DFT results

Compound; Symmetry; Theory; Remark; Net moment [μB/formula unit]
elpasolite Cs2NaTbCl6; -; r2SCAN+rVV10; 4f moments left out; 0.00
YFePt4; P-6m2; LDA; another spin order may be lower; 2.6
MnFe3Pd2Pt2; P4mm; PBEsol; another spin order may be lower; 14.25
CuBO2; I-42d; r2SCAN; -; 0.00